{"formula": "ZrSiSe₄", "sg": "I4₁/a, No. 88", "xc": "GGA-PBEsol", "ΔE_f [eV per atom]": -0.72}
{"formula": "trigonal Li₂ZrF₆", "xc": "DFT-LDA", "maximum phonon frequency at Γ with the non-analytical term correction [1/cm]": 650}
{"formula": "La₂TeF₄", "sg": "R3̄m, No. 166", "xc": "r²SCAN", "rms atomic displacement of lanthanum per Cartesian direction at 0 K [angstrom]": 0.034, "rms atomic displacement of tellurium per Cartesian direction at 0 K [angstrom]": 0.038, "rms atomic displacement of fluorine per Cartesian direction at 0 K [angstrom]": 0.064}
{"formula": "Mg₂CuGa₈", "sg": "Cmmm, No. 65", "xc": "r²SCAN", "electronic DOS in a window of about ±0.4 eV centered on the Fermi energy [states/eV per atom]": 0.342}